| Formula | Symmetry | Theory | Result |
|---|---|---|---|
| Tl₃I₂Br | Immm, #71 | r²SCAN+rVV10 | energy above the convex hull 30 meV atom⁻¹; cohesive energy 2.68 eV/atom; D_calc 6.56 g cm⁻³; ΔE_f with SOC -0.687 eV/atom |
| Gd2BiI2 | P-3m1 | r²SCAN+rVV10 | V/N 36 A^3/atom |